Simulation summary

At the r2SCAN level, BeHg2F4 (space group P2/c) shows a net magnetic moment of 0.00 μB per formula unit.
According to r2SCAN+D4, NbGaSi (space group Cmcm) has a net magnetic moment of 0.00 μB per formula unit.
According to r2SCAN, ZnCdMgO3 (space group P21) has a net magnetic moment of 0.00 μB per formula unit.
According to PBEsol, Ca2RuTaO6 (space group P4/mmm) (remark: another spin order may be lower) has a net magnetic moment of 0.96 μB per formula unit.
At the r2SCANh level, CuPbAsO4 (space group P-1) shows a net magnetic moment of 0.00 μB per formula unit.
According to r2SCAN+rVV10, Cu2GaS3 (space group Cc) has a net magnetic moment of 0.00 μB per formula unit.
At the PBEsol level, Fe5PtPd2 (space group Cmmm) (remark: another spin order may be lower) shows a net magnetic moment of 14.70 μB per formula unit.
At the r2SCAN level, BeB144O23 (space group Cm) shows a net magnetic moment of 0.00 μB per formula unit.
According to r2SCAN, Al3Mn (space group Pm-3m) has a net magnetic moment of 0.00 μB per formula unit.
According to r2SCAN, SnRhHfLi (space group F-43m) has a net magnetic moment of 0.00 μB per formula unit.
According to r2SCAN, WGdO4 (space group Cmmm) (remark: another spin order may be lower) has a net magnetic moment of 7.02 μB per formula unit.
At the r2SCAN level, VTaO4 (space group Pmn21) (remark: another spin order may be lower) shows a net magnetic moment of 2.00 μB per formula unit.
At the r2SCAN+rVV10 level, ReRb2I2Br4 (space group I4/m) shows a net magnetic moment of 0.00 μB per formula unit.
According to r2SCAN, Zr2YLa2Si4 (space group P21/c) has a net magnetic moment of 1.58 μB per formula unit.
At the PBE+U level, V2LaSr3O9 (space group P63/mmc) (remark: another spin order may be lower) shows a net magnetic moment of 1.01 μB per formula unit.
According to r2SCAN, CaNiZnSi (space group Cmcm) has a net magnetic moment of 0.00 μB per formula unit.
According to r2SCAN, Ba4Ir3C5 (space group C2/m) has a net magnetic moment of 0.00 μB per formula unit.
At the r2SCAN level, RhNi2Y3Sb3 (space group Imm2) shows a net magnetic moment of 0.00 μB per formula unit.
At the r2SCAN+rVV10 level, CaBe(OH)4 (space group Fdd2) shows a net magnetic moment of 0.00 μB per formula unit.
According to r2SCAN, Nb2B2As (space group Pmmn) has a net magnetic moment of 0.00 μB per formula unit.
According to PBEsol, Cr2PtCu (space group P4/mmm) has a net magnetic moment of 0.00 μB per formula unit.
At the r2SCAN+rVV10 level, WAsO4 (space group P-1) shows a net magnetic moment of 0.00 μB per formula unit.
At the r2SCAN+U level, LaCuO3 (space group Cmme) shows a net magnetic moment of 0.00 μB per formula unit.
At the optB86b-vdW level, InSbBr6 (space group C2) shows a net magnetic moment of 0.00 μB per formula unit.
According to PBEsol, Cr2CSn (space group P63/mmc) (remark: another spin order may be lower) has a net magnetic moment of 1.88 μB per formula unit.
At the TM level, MoFe2ScN (space group P4/mmm) shows a net magnetic moment of 0.00 μB per formula unit.
According to r2SCAN, NiRb3O4 (space group I-42m) has a net magnetic moment of 0.00 μB per formula unit.
At the r2SCAN+rVV10 level, BiSr2 (space group I4/mmm) shows a net magnetic moment of 0.00 μB per formula unit.
According to r2SCAN+rVV10, α-quartz-type GaAsO4 (space group P3121) has a net magnetic moment of 0.00 μB per formula unit.
At the PBEsol level, CuKRb2Se2 (space group R3m) shows a net magnetic moment of 0.00 μB per formula unit.
At the r2SCAN+rVV10 level, 1T-VSe2 shows a net magnetic moment of 1.08 μB per formula unit.
At the r2SCAN level, Fe2CdSr2BaO6 (space group Cm) (remark: another spin order may be lower) shows a net magnetic moment of 7.52 μB per formula unit.